First-principles data

Crystal & Space group & Theory & Remark & Result \\
\hline
Au2WS4 & P-42m & rev-vdW-DF2 & - & unit cell volume (7 atoms) 172.3 Å³ \\
Ca4P2O & I4/mmm & MACE-MPA-0 (machine-learned potential) & - & unit cell volume (14 atoms) 311.2 Å³ \\
Hf3NbO8 & P-4m2 & GGA-PBE & - & unit-cell volume 133.9 Å³; number of formula units Z 1 \\
Al4P3Bi & Amm2 & GGA-PBE & - & cell volume 375.3 Å³; number of atoms in the cell 16 \\
LiBaSb & P63/mmc & PET-OMAD-S (machine-learned potential) & - & unit cell volume 184.5 Å³; number of formula units Z 2 \\
MnNbSi2 & P21 & GGA-PBEsol & - & unit-cell volume (Z = 2) 108.9 Å³ \\
Y3AuGa3 & C2/m & r²SCAN & - & unit cell volume (28 atoms) 629.4 Å³; volume per atom 22.48 Å³ \\
Pd3Cd & P63/mmc & HSE06 & - & unit cell volume (8 atoms) 128.4 Å³; volume per atom 16.05 Å³ \\
HfRuIrSi2 & I-4m2 & r²SCAN & - & cell volume V 153.2 Å³; number of formula units Z 2; volume per atom 15.32 Å³ \\
BaSrZr2O6 & I-42m & MACE-MPA-0 (machine-learned potential) & - & unit cell volume (20 atoms) 298.2 Å³ \\
In4Sn & C2/m & r²SCAN & - & cell volume V (10 atoms) 265.0 Å³; volume per atom 26.50 Å³ \\
Sn2CO6 & C2 & r²SCAN & - & cell volume V 215.4 Å³; number of formula units Z 2 \\
FeIr8 & I4/mmm & r²SCAN & - & unit cell volume (Z = 2) 252.2 Å³; volume per atom 14.01 Å³ \\
hexagonal Ti3Sn & - & GGA-PBEsol & - & unit cell volume (Z = 2) 138.8 Å³ \\
TiTaGe2Si2 & C2 & GGA-PBEsol & - & unit cell volume 178.2 Å³; number of atoms in the cell 12 \\
In2AsSb & I-42d & HSE06 & - & cell volume 505.3 Å³; number of atoms in the cell 16 \\
tsumgallite (gallium oxyhydroxide) & - & HSEsol & - & volume of the unit cell (Z = 4) 127.5 Å³; volume per atom 7.970 Å³ \\
Mg2Ga2O2Se3 & P-3m1 & r2SCAN+D3(BJ) & - & conventional cell volume 164.7 Å³; number of formula units Z 1 \\
Pd2Be & I4/mmm & GGA-PBEsol & - & unit cell volume 72.78 Å³; number of atoms in the cell 6; volume per atom 12.13 Å³ \\
Cs5HAt4 & I4 & r2SCAN+rVV10 & - & volume of the unit cell (Z = 2) 1092 Å³ \\
lithium iron(III) oxide & Imma & r2SCAN+U & - & unit-cell volume (32 atoms) 281.9 Å³ \\
tavorite-type Li2FeV(PO4)2F2 & - & r2SCAN+U & - & unit cell volume 174.4 Å³; number of atoms in the cell 16; volume per atom 10.90 Å³ \\
BaAu3Ga2 & P6/mmm & r²SCAN & - & cell volume V 130.8 Å³; number of atoms in the cell 6 \\
TaSiC2 & P63mc & GGA-PBEsol & - & conventional cell volume 97.39 Å³; number of formula units Z 2 \\
iron arsenide & P63/mmc & r²SCAN & not the ground state; doubtful & cell volume 61.04 Å³; number of formula units Z 2 \\
La4FeSb2S10 & Pbcm & HSE06+D3 & - & cell volume 1455 Å³; number of atoms in the cell 68 \\
Hg2ZnS3 & Cmc21 & r²SCAN & - & volume of the unit cell (Z = 4) 566.9 Å³ \\
Mg2Lu & P63/mmc & GGA-PBEsol & - & unit-cell volume 148.0 Å³; number of formula units Z 2 \\
Co3Ni8 & C2/m & EAM (force field) & - & conventional cell volume (22 atoms) 254.7 Å³; volume per atom 11.58 Å³ \\
LiIn & Fd-3m & r2SCAN+D3 & - & unit cell volume (16 atoms) 309.3 Å³; volume per atom 19.33 Å³ \\
(C2H8N)2(Br2)Br2 & C2/m & r2SCAN+D4 & - & cell volume (52 atoms) 654.2 Å³ \\
Rb2PdH6 & Fm-3m & LDA & - & volume of the conventional unit cell 564.7 Å³; number of formula units Z 4 \\